La2GaSb4 in P-4m2 | r²SCAN+rVV10 | unit cell volume (7 atoms) 203.3 Å³